Measurements on LiYF4 (I41/a) find a = 5.17, c = 10.74 Å (single crystal).
Q: What does vdW-DF3-opt2 give for scheelite LiYF4?
A: The a is 5.169 Å and the cell length c is 10.744 Å.

Task: estimate the r²SCAN result for Ag3InGa9 intermetallic (C2/m, #12).
Answer: plasma frequency 6.10 eV, Fermi-surface rms average of v_F 8.86 ×10⁵ m/s, electrical resistivity times electron MFP 12.6 ×10⁻¹⁶ Ω m², lowest plasma frequency ω_p 5.57 eV, maximum Drude plasma frequency 6.63 eV and ρ_0λ along the best axis 11.0 ×10⁻¹⁶ Ω m²